[r²SCAN+rVV10] Mg2HgZnTe2S2 in Fmm2 (remark: doubtful: it includes the strain energy of another functional's geometry): mixing enthalpy with respect to I-42m Mg2HgZnS4 and I-42m Mg2HgZnTe4 = 40.15 meV atom⁻¹